{"formula": "HfLa2N2S2", "sg": "I4/mmm, No. 139", "xc": "PBE", "volume of the conventional unit cell (14 atoms) [Å³]": 267.1}